Hf1 Rh2 Zn1 (space group P4/mmm, #123) was studied in LDA, where its unit cell volume equals 57.56 Å³ and its number of formula units Z equals 1. As2 Mg2 Sr1 (space group P$\bar{3}$m1, #164) was studied in PET-OMat-S+D3(BJ) (machine-learned potential), where its volume of the conventional unit cell (Z = 1) equals 122.1 Å³. ordered Ga$_{0.5}$Al$_{1.5}$NAs (space group P3m1, #156) was studied in optB88-vdW, where its unit-cell volume equals 136.9 Å³, its number of atoms in the cell equals 8 and its volume per atom equals 17.11 Å³. Cu2 Li1 (space group Fd$\bar{3}$m, #227) was studied in r²SCAN+rVV10, where its unit cell volume (Z = 8) equals 316.1 Å³. Within MACE-MPA-0+D3(BJ) (machine-learned potential), Ga1 In1 S1 Se1 (space group Cm, #8) is found to have a unit cell volume of 189.0 Å³ and a number of formula units Z of 2. Al6 Mg9 Na8 P16 Si1 (space group Cm, #8) was studied in r²SCAN, where its cell volume V (Z = 2) equals 1667 Å³. Al3 Cu1 Ru2 (space group P3m1, #156) was studied in rMS-RPBEl, where its unit-cell volume equals 84.59 Å³ and its number of atoms in the cell equals 6. ZnHfZrN3 (space group R3m) was studied in r²SCAN, where its unit cell volume (hexagonal axes) equals 217.4 Å³ and its number of formula units Z equals 3. Mo2 Nb1 Ti1 (space group C2/m, #12) was studied in GGA-PBE, where its unit cell volume equals 131.2 Å³ and its number of atoms in the cell equals 8. Within vdW-DF-cx, antifluorite potassium selenide is found to have a unit cell volume (Z = 4) of 451.9 Å³ and a volume per atom of 37.66 Å³. Within r²SCAN, KAlS2 (space group I4/mcm) is found to have a unit cell volume (Z = 4) of 369.3 Å³. Within r²SCAN, Mn2GeS4 (space group Pnma) is found to have a unit cell volume of 567.3 Å³ and a number of atoms in the cell of 28. Within r²SCAN, Ca1 N4 (space group P4/mbm, #127) is found to have a unit-cell volume (Z = 2) of 129.1 Å³ and a volume per atom of 12.91 Å³. Ge1 Mn1 V1 W1 (space group F$\bar{4}$3m, #216) was studied in r²SCAN (remark: not the ground state; doubtful), where its unit cell volume equals 213.4 Å³ and its number of atoms in the cell equals 16. Within HSE, As2 Pd1 U1 (space group P4/nmm, #129) (remark: doubtful) is found to have a unit cell volume of 154.6 Å³ and a number of atoms in the cell of 8. Within r²SCAN, Hf1 Mg1 N2 (space group I4$_{1}$/amd, #141) is found to have a cell volume (16 atoms) of 178.5 Å³ and a volume per atom of 11.16 Å³. ordered Rb$_{0.6}$K$_{0.4}$I (space group Immm, #71) was studied in GGA-PBEsol, where its unit cell volume (20 atoms) equals 891.0 Å³. Fe3 Ga1 O6 (space group R32, #155) was studied in r²SCAN+U, where its conventional cell volume (hexagonal axes) equals 2405 Å³ and its number of formula units Z equals 24. B2 O6 Si1 Zn1 (space group R$\bar{3}$, #148) was studied in GGA-PBEsol, where its unit-cell volume (hexagonal axes) equals 247.5 Å³ and its number of formula units Z equals 3. Within r²SCAN, Pd1 Pt4 (space group R$\bar{3}$m, #166) is found to have a conventional cell volume (hexagonal axes, Z = 3) of 228.0 Å³. Within r²SCAN, C1 Cr2 Sc2 Si2 (space group C2/m, #12) is found to have a unit cell volume of 198.4 Å³ and a number of atoms in the cell of 14. ordered LaTe$_{0.25}$Se$_{0.5}$S$_{1.25}$ (space group P1, #1) was studied in PET-OMAD-S (machine-learned potential), where its cell volume equals 296.2 Å³, its number of atoms in the cell equals 12 and its volume per atom equals 24.68 Å³. Within LDA, hexagonal close-packed aluminum is found to have a conventional cell volume of 31.88 Å³ and a number of atoms in the cell of 2. Within r²SCAN+rVV10, As1 Ba2 Cl1 (space group C2/c, #15) is found to have a volume of the unit cell of 1149 Å³ and a number of atoms in the cell of 32.